| Compound | Symmetry | System | Method | Remark | Result |
|---|---|---|---|---|---|
| BaZrO3 | R-3c | N on O's site, in the growth that favours it most | r2SCAN with HSE06 band edges | further charges may be stable | formation energy (charge +3, Fermi level at VBM) -2.34 eV; formation energy (charge 0, Fermi level at VBM) 1.89 eV; formation energy (charge -1, Fermi level at VBM) 3.82 eV |
| Ag2HgSnTe2S2 | C2 | Ag vacancy, in the growth that favours it most | r2SCAN+rVV10 with HSE06 band edges | - | formation energy (charge 0, Fermi level at VBM) 0.61 eV; formation energy (charge -1, Fermi level at VBM) 0.73 eV |
| HfO₇Si₂Sn | C2 | oxygen vacancy defect (Vac_{O}), 4c site (0.14, 0.19, 0.26), most favorable growth conditions for this defect | r2SCAN with HSE06 band edges | - | formation energy (charge +2, Fermi level at VBM) -0.91 eV; formation energy (charge +1, Fermi level at VBM) 1.26 eV; formation energy (charge 0, Fermi level at VBM) 2.90 eV; formation energy (charge -1, Fermi level at VBM) 5.38 eV; formation energy (charge -2, Fermi level at VBM) 9.23 eV |
| SrCuSeF | P4/nmm | Cu vacancy, in the growth that favours it most | r2SCAN with HSE06 band edges | - | formation energy (charge 0, Fermi level at VBM) 0.50 eV; formation energy (charge -1, Fermi level at VBM) 0.61 eV |